DFT results

A neutral lanthanum-site vacancy (V<sub>La</sub>) in Bi<sub>5</sub>HfLa<sub>3</sub> [No. 193] (under lanthanum-rich conditions) was studied in r2SCAN+rVV10, where its unrelaxed formation energy equals 3.90 eV.
A neutral Si vacancy in C40 TaSi2 [P6422] (Si-rich) was studied in r2SCAN, where its unrelaxed formation energy equals 2.38 eV and its change of net moment equals 0.0 μB.
Within r2SCAN, a neutral Ce vacancy in CeIr2B2 [Fddd] (Ce-rich) is found to have a unrelaxed formation energy of 3.55 eV and a change of net moment of -1.4 μB.
A neutral lanthanum-site vacancy (V<sub>La</sub>) in Y<sub>3</sub>LaO<sub>6</sub> [No. 5] (Wyckoff position 2a at (0, 0, 0), La-rich limit) was studied in r2SCAN, where its unrelaxed formation energy equals 14.72 eV and its change of net moment equals 1 μB.
Within r2SCAN, a neutral palladium-site vacancy (V<sub>Pd</sub>) in Cu<sub>4</sub>Pd [No. 84] (under palladium-rich conditions) is found to have a unrelaxed formation energy of 1.79 eV and a change of net moment of 0.0 μB.
Within r2SCAN, a neutral germanium-site vacancy (V<sub>Ge</sub>) in ThGe<sub>2</sub> [No. 63] (Ge-rich chemical potential, lattice site 4c, frac. coords. [0, 0.75, 0.25]) is found to have a unrelaxed formation energy of 1.62 eV.
Within r2SCAN, a neutral Nb vacancy in BaNb4O6 [P4/mmm] (site 2e at 0 0.5 0.5, Nb-rich) is found to have a unrelaxed formation energy of 3.42 eV and a change of net moment of 0.0 μB.
A neutral aluminum-site vacancy (V<sub>Al</sub>) in L12 Al<sub>3</sub>Lu (under aluminum-rich conditions) was studied in r2SCAN, where its unrelaxed formation energy equals 1.56 eV.
A neutral rubidium-site vacancy (V<sub>Rb</sub>) in Be<sub>3</sub>ZnRbF<sub>9</sub> [No. 188] (under rubidium-rich conditions) was studied in r2SCAN, where its unrelaxed formation energy equals 7.70 eV and its change of net moment equals 1 μB.
Within r2SCAN+rVV10, a neutral tin-site vacancy (V<sub>Sn</sub>) in SnTe [No. 62] (under tin-rich conditions) is found to have a unrelaxed formation energy of 1.27 eV and a change of net moment of 0.0 μB.
A neutral aluminum-site vacancy (V<sub>Al</sub>) in sigma-AlTa<sub>2</sub> [No. 136] (Wyckoff position 2a at (0, 0, 0), Al-rich limit) was studied in r2SCAN, where its unrelaxed formation energy equals 3.67 eV and its change of net moment equals 0.0 μB.
A neutral selenium-site vacancy (V<sub>Se</sub>) in Mg<sub>4</sub>TeSe<sub>2</sub>S [No. 115] (under selenium-rich conditions) was studied in r2SCAN+rVV10, where its unrelaxed formation energy equals 4.90 eV and its change of net moment equals 0.0 μB.